Crystal, Theory, Remark, Schottky barrier height for holes [eV]
ZrO2–IrSr interface, r²SCAN with HSE06 band edges, a learned potential made the glass; doubtful, 4.31
Fm-3m ScAs(100) on P21/m Bi2In4S9(001), r²SCAN+rVV10 with HSE06 band edges, this method failed a lab check: a barrier's change between two metals on one substrate, 1.65